At the r2SCAN+rVV10 level, Bi10Se3(0001) [R-3m, No. 166] (Bi termination above Bi, Bi, Bi and Se) shows a tensile surface stress τ averaged over in-plane directions of 0.9 N/m.

According to r2SCAN shifted to the HSE06 gap, Li2Se4SiZn [I-4, No. 82] has a long-wavelength refractive index of 2.27, an optical dielectric constant of 5.14, a refractive index at 589 nm of 2.37, a static electronic birefringence of 0.019, a 589 nm birefringence of 0.030 and an Abbe number (ν_d) of 16.